DFT results

At the r2SCAN meta-GGA level, Zr3NiSi2 in Pnma shows a Fermi-level density of states of 0.65 per eV per atom. At the MACE-MPA-0 (machine-learned potential) level, MnAu2Ga in No. 225 (uniaxial strain ∥ [110]: +2.4%, transverse dimensions constant) shows a lowest ω_opt(Γ) (< 0 if imaginary) of 65.98 cm^-1.